With a search for hops corrected in HSE06 (with a learned potential, which alone relaxed some or all structures), we obtain for BeCo$_{2}$O$_{4}$ [Pnma, No. 62] (ion: Cu, by: interstitial, directions: 1) a HSE06 diffusion barrier for interstitial copper along the most favourable path of 1.67 eV. With a search for hops corrected in HSE06 (with a learned potential, which alone relaxed some or all structures), we obtain for SnGeO$_{4}$ [I4$_{1}$md, No. 109] (ion: Cu, by: interstitial, directions: 1) (remark: here with no correction for the supercell's size) a HSE06 diffusion barrier for interstitial copper along the most favourable path of 0.069 eV.